DFT results

full matrix elements in PBEsol, on HSE06's bands run on AgCd₂AlSe₄ (space group I4̄2m) finished: μ_p (full-matrix-element calculation) = 30 cm²/Vs
HSE06 run on half-Heusler YNiBi (space group F4̄3m) finished: κ_L along the highest-κ_L direction (BTE, HSE06, 300 K) = 7.65 W/(m·K)
PET-OMat-S (machine-learned potential) run on CoAl8 (space group I4/mmm) (remark: without LO-TO splitting) finished: highest Γ-point phonon frequency = 361 cm-1
r²SCAN+SOC run on KLuPo₂ (space group P6₃/mmc) finished: SOC-induced valence-band spin splitting = 0.00 meV, valence-band spin-splitting coefficient α = 0.00 eV Å, SOC-induced conduction-band spin splitting = 0.00 meV, linear spin-splitting coefficient of the conduction band = 0.00 eV Å
r2SCAN run on YBi(PO4)2 (space group I-4m2) finished: m_n* parallel to the (001) plane = 0.84 m_e, c-axis electron effective mass = 6.7 m_e
r2SCAN run on Y₂Co₁₅Ni₂ (space group R3̄m) finished: shortest Co–Co bond length = 2.36 Å, shortest Ni–Ni bond length = 2.38 Å, distance between the nearest yttrium and nickel atoms = 2.88 Å
r²SCAN, against HSE06's band edges run on In6MoO12 (space group R-3), Pt on In's site finished: donor ionization energy = 1.46 eV, acceptor energy level E_A measured from the top of the valence band = 3.00 eV, distance of the deepest charge transition level from the closer band edge = 1.56 eV
r²SCAN+U run on Ba₄Fe₃MoO₁₂ (space group P4/mmm) finished: distance between the nearest molybdenum and oxygen atoms = 1.90 Å, distance between the nearest iron and oxygen atoms = 1.91 Å, distance between the nearest barium and oxygen atoms = 2.80 Å
r2SCAN run on SnBiSbTe₄, Pb substitutional on Bi in a sheet, 1 out of 4 (remark: doubtful) finished: lattice constant a = 4.360 Å, relative change in area per atom = -0.554 %
r²SCAN+rVV10 run on dicesium tetrabromocuprate (space group Pnma) finished: second-order elastic constant C44 = 1.7 GPa, second-order elastic constant C55 = 5.9 GPa, second-order elastic constant C66 = 4.2 GPa
r2SCAN run on Sc₂V₄O₉ (space group P3̄c1) finished: equilibrium crystal shape (ECS) elongation = 1, flatness of the Wulff polyhedron = 1.01, percentage of total facet area from the dominant form in the equilibrium morphology = 48 %, weighted surface energy of the Wulff shape = 1.38 J/m2, E_f of a 5 nm nanoparticle = -2.896 eV/atom, particle sphericity from the Wulff construction = 0.94
SevenNet-0 (machine-learned potential) run on InGa3Sb2As2 (space group Amm2) finished: bulk modulus = 45 GPa
PBEsol run on H4PbNCl3 (space group R3) finished: cell volume per atom = 18.9 Å³/atom
SevenNet-l3i5 (machine-learned potential) run on Ta₃V₃SiGe₂ (space group P6̄2m) finished: bulk modulus = 173 GPa
r2SCAN run on CuIn₅S₈ (space group P4̄2m) finished: total magnetic moment per atom = 0.00 μB per atom
r2SCAN run on Ni₂Mo₃O₈ (space group P6₃mc), Sb substitutional on Ni (6-fold site), 1 out of 4 (remark: doubtful: the cells may differ in a second way, such as a distortion that only some of them made, so their differences needn't come from the stated change) finished: maximum local spin moment = 1.635 Bohr magnetons